First-principles data

When Tl3BS4 in C2 is calculated with r²SCAN+rVV10, the volume of the conventional unit cell (Z = 2) is 396.5 Å³.